Bi<sub>4</sub>PoTe<sub>4</sub>Se in R3m, #160; rev-vdW-DF2; formation energy from the elements -0.2 eV/atom
double perovskite Sm<sub>2</sub>CoMnO<sub>6</sub>; r2SCAN+U; bulk/shear modulus ratio 2.27; longitudinal sound velocity 6.25 km s⁻¹; S-wave velocity V<sub>S</sub> 3.29 km s⁻¹; average acoustic velocity 3.68 km s⁻¹; Debye temperature 487 K; lower limit of lattice thermal conductivity 1.4 W m⁻¹ K⁻¹
Na<sub>2</sub>ScInS<sub>4</sub> in P2/m, #10; DFT-r2SCAN; convex hull distance ΔE<sub>hull</sub> 18 meV atom⁻¹; atomization energy per atom 4.09 eV/atom; volumetric mass density 3.36 g/cm3
Ba<sub>2</sub>Ni<sub>5</sub>Si<sub>4</sub> in C2/m, #12; DFT-r2SCAN; formation energy from the elements -0.6 eV/atom